tetragonal ZrTa$_2$O$_6$ (P4$_2$/mnm) was studied in HSE, where its unit cell volume equals 217.4 Å³ and its number of formula units Z equals 2. orthorhombic In$_2$Ga$_3$As$_3$S$_3$ (Pmm2) was studied in r²SCAN, where its cell volume equals 273.9 Å³ and its number of formula units Z equals 1.